| compound | symmetry | system | functional | remark | result |
|---|---|---|---|---|---|
| ZrPdGe | P-6m2 | - | r2SCAN meta-GGA | - | density ρ 8.684 g/cm^3; nearest-neighbor distance averaged over all atoms 2.661 Å; lattice parameter along the a axis 4.345 Å; c 3.161 Å; d_min(Pd–any atom) 2.509 Å |
| yttrium aluminum tungsten oxide (YAlWO6) | #149 | - | HSE06+BSE | - | exciton binding energy (lowest direct state) 0.998 eV; energy of the lowest optically active exciton 3.803 eV; index of refraction at 589 nm (excitons included) 2.212 |
| CdHg3S2Te2 | Amm2 | neutral Hg vacancy (site 2 of 2), 32-atom cell, from the pure elements | HSE06 hybrid DFT | doubtful: it includes the strain energy of another functional's geometry | E_form 1.96 eV |
| V-Cr-Ga compound VCrGa | #12 | - | r2SCAN meta-GGA | - | worst-axis ρ0λ 27.1 ×10⁻¹⁶ Ω m² |
| LaY3V4O16 | C222 | - | r2SCAN meta-GGA | - | maximum phonon frequency 963 cm-1; maximum ωLO(Γ) 960 cm-1; average phonon frequency ⟨ω⟩ 384 cm-1; ΘD from the first moment of the phonon DOS 736 K; maximum phonon gap width Δω_max 262 cm-1; zero-point vibrational energy 71.3 meV atom⁻¹ |
| ZnNi2O4 | I41/amd | u: 13.0, double counting: following, bands: pbesol, kelvin: 600 | PBEsol+DMFT at 600 K with U = 13 eV | - | magnetic-ion share of the DMFT DOS at the gap edge where that share is smaller (0 if gapless or if a wide band sets the gap) 0.00 % |
| Li(NH3)B3H8 | #9 | free carriers (electrons) | r2SCAN with spin–orbit coupling | - | highest power factor normalised by the relaxation time at room temperature 12 ×10¹⁰ W/(m K² s); highest power factor normalised by the relaxation time at 600 K 26 ×10¹⁰ W/(m K² s); highest power factor normalised by the relaxation time at 900 K 32 ×10¹⁰ W/(m K² s) |
| RuSb2 (010) (Pnnm) covered by NbSe2 (0001) (P6_3/mmc), coincidence cell 3 | - | - | r2SCAN+rVV10 | - | closest atomic contact across the interface 2.71 Å; interface dipole barrier 1.14 eV |